rhombohedral TlGaSeTe (R3m) by r2SCAN+D3(BJ) -> bulk modulus 25 GPa
hexagonal tantalum carbide TaC (P63/mmc) by r2SCAN+rVV10 -> bulk modulus 342 GPa [experimental value: TaC (rock salt, Fm-3m): bulk modulus = 283 GPa (single crystal, from measured single-crystal elastic constants)]
TiNiGe (P-62m) by DFT-PBEsol -> bulk modulus 175 GPa
monoclinic intermetallic Sr3Pt2Cu4 (C2/m) by DFT-r2SCAN -> bulk modulus 65 GPa
HfMoCr (Imma) by DFT-r2SCAN -> bulk modulus 154 GPa
cubic rubidium sodium aluminum chloride Rb2NaAlCl6 (Fm-3m) by r2SCAN+rVV10 -> bulk modulus 29 GPa
rhombohedral GdBrCl (R3m) by r2SCAN+rVV10 -> bulk modulus 26 GPa
rhombohedral lead hafnium oxide PbHfO3 (R3c) by DFT-r2SCAN -> bulk modulus 95 GPa [experimental value: PbHfO3 (orthorhombic perovskite, Pbam): bulk modulus = 142 GPa]
orthorhombic holmium copper sulfide HoCuS2 (Pnma) by DFT-r2SCAN -> bulk modulus 80 GPa
tetragonal mercury niobium oxide HgNbO3 (P41212) by DFT-r2SCAN -> bulk modulus 99 GPa
rhombohedral magnesium nickel fluoride MgNiF6 (R-3) by r2SCAN+U -> bulk modulus 46 GPa
tetragonal tantalum cobalt boride Ta2CoB2 (P4/mbm) by DFT-PBEsol -> bulk modulus 290 GPa